DFT results

crystal & space group & case & observed & functional & average linear thermal expansion coefficient at 300 K [ppm/K] & Grüneisen γ(300 K) & isobaric heat capacity at 300 K [J/(mol K)] & entropy at 298.15 K [J/(mol K)] \\
\hline
K2Te & Fm-3m & - & - & DFT-PBEsol & 27.68 & 1.292 & 75.96 & 144.60 \\
C & Fd$\bar{3}$m, cubic & under an applied pressure of 12 GPa & C (diamond, Fd-3m) at ambient pressure: linear thermal expansion coefficient = 1 10⁻⁶/K (298 K), Grüneisen parameter = 1.1 (298 K, from expansion), heat capacity = 6.113 J/(mol K) (298 K), standard entropy = 2.38 J/(mol K) (298.15 K) & PET-OMAD-S (machine-learned potential) & 1.235 & 0.927 & 6.209 & 2.369 \\